DFT results

We ran r2SCAN+rVV10 on SnY4Te4 [C2/m] and found that its √⟨u_a²⟩ of Y at 298 K is 0.096 Å, its Y rms displacement from equilibrium along b, ⟨u_b²⟩^(1/2), at 298 K is 0.091 Å, its √⟨u_c²⟩ of Y at 298 K is 0.096 Å, its √⟨u_a²⟩ of Sn at 298 K is 0.085 Å, its Sn rms displacement from equilibrium along b, ⟨u_b²⟩^(1/2), at 298 K is 0.083 Å and its √⟨u_c²⟩ of Sn at 298 K is 0.084 Å.

When scheelite-type YVO4 [I41/a] is calculated with r²SCAN, the √⟨u_c²⟩ of Y at 298 K is 0.064 Å, the Y RMS displacement ⊥ c at 298 K is 0.068 Å, the √⟨u_c²⟩ of V at 298 K is 0.070 Å, the V RMS displacement ⊥ c at 298 K is 0.059 Å, the √⟨u_c²⟩ of O at 298 K is 0.083 Å and the O RMS displacement ⊥ c at 298 K is 0.083 Å.

When Tl3AsS4 [Pnma] is calculated with r2SCAN+rVV10, the √⟨u_a²⟩ of S at 298 K is 0.147 Å, the S rms displacement from equilibrium along b, ⟨u_b²⟩^(1/2), at 298 K is 0.171 Å and the √⟨u_c²⟩ of S at 298 K is 0.157 Å.

We ran r²SCAN on WYN3 [Ama2] and found that its √⟨u_a²⟩ of Y at 298 K is 0.064 Å, its Y rms displacement from equilibrium along b, ⟨u_b²⟩^(1/2), at 298 K is 0.098 Å, its √⟨u_c²⟩ of Y at 298 K is 0.081 Å, its √⟨u_a²⟩ of W at 298 K is 0.051 Å, its W rms displacement from equilibrium along b, ⟨u_b²⟩^(1/2), at 298 K is 0.056 Å and its √⟨u_c²⟩ of W at 298 K is 0.062 Å.

When PZT 25/75 [I4mm] is calculated with r²SCAN, the √⟨u_c²⟩ of Pb at 298 K is 0.088 Å, the Pb RMS displacement ⊥ c at 298 K is 0.103 Å, the √⟨u_c²⟩ of Zr at 298 K is 0.080 Å, the Zr RMS displacement ⊥ c at 298 K is 0.060 Å, the √⟨u_c²⟩ of Ti at 298 K is 0.078 Å and the Ti RMS displacement ⊥ c at 298 K is 0.068 Å.

When YNaCs2Sb2 [Ibam] is calculated with r2SCAN+rVV10, the √⟨u_a²⟩ of Y at 298 K is 0.117 Å, the Y rms displacement from equilibrium along b, ⟨u_b²⟩^(1/2), at 298 K is 0.133 Å, the √⟨u_c²⟩ of Y at 298 K is 0.108 Å, the √⟨u_a²⟩ of Sb at 298 K is 0.130 Å, the Sb rms displacement from equilibrium along b, ⟨u_b²⟩^(1/2), at 298 K is 0.141 Å and the √⟨u_c²⟩ of Sb at 298 K is 0.125 Å.

When Cu2Pr2O5 [Pbam] is calculated with r²SCAN, the √⟨u_a²⟩ of O at 298 K is 0.096 Å, the O rms displacement from equilibrium along b, ⟨u_b²⟩^(1/2), at 298 K is 0.095 Å and the √⟨u_c²⟩ of O at 298 K is 0.083 Å.

We ran r²SCAN on K3GeO3NH2 [P-1] and found that its √⟨u_a²⟩ of H at 298 K is 0.190 Å, its H rms displacement from equilibrium along b, ⟨u_b²⟩^(1/2), at 298 K is 0.173 Å and its √⟨u_c²⟩ of H at 298 K is 0.164 Å.

When SrAlB3O7 [Cmme] is calculated with r²SCAN, the √⟨u_a²⟩ of B at 298 K is 0.061 Å, the B rms displacement from equilibrium along b, ⟨u_b²⟩^(1/2), at 298 K is 0.056 Å, the √⟨u_c²⟩ of B at 298 K is 0.056 Å, the √⟨u_a²⟩ of O at 298 K is 0.066 Å, the O rms displacement from equilibrium along b, ⟨u_b²⟩^(1/2), at 298 K is 0.058 Å and the √⟨u_c²⟩ of O at 298 K is 0.057 Å.

We ran r²SCAN on TiCuBaS3 [Cmcm] and found that its √⟨u_a²⟩ of Ba at 298 K is 0.082 Å, its Ba rms displacement from equilibrium along b, ⟨u_b²⟩^(1/2), at 298 K is 0.095 Å, its √⟨u_c²⟩ of Ba at 298 K is 0.113 Å, its √⟨u_a²⟩ of Cu at 298 K is 0.106 Å, its Cu rms displacement from equilibrium along b, ⟨u_b²⟩^(1/2), at 298 K is 0.100 Å and its √⟨u_c²⟩ of Cu at 298 K is 0.098 Å.

We ran r2SCAN+rVV10 on lithium guanidinate [P21/c] and found that its √⟨u_a²⟩ of Li at 298 K is 0.130 Å, its Li rms displacement from equilibrium along b, ⟨u_b²⟩^(1/2), at 298 K is 0.130 Å, its √⟨u_c²⟩ of Li at 298 K is 0.124 Å, its √⟨u_a²⟩ of C at 298 K is 0.105 Å, its C rms displacement from equilibrium along b, ⟨u_b²⟩^(1/2), at 298 K is 0.109 Å and its √⟨u_c²⟩ of C at 298 K is 0.098 Å.

When Sr2FeCrAsO3 [P4/nmm] is calculated with r²SCAN, the √⟨u_c²⟩ of As at 298 K is 0.084 Å, the As RMS displacement ⊥ c at 298 K is 0.076 Å, the √⟨u_c²⟩ of O at 298 K is 0.089 Å and the O RMS displacement ⊥ c at 298 K is 0.086 Å.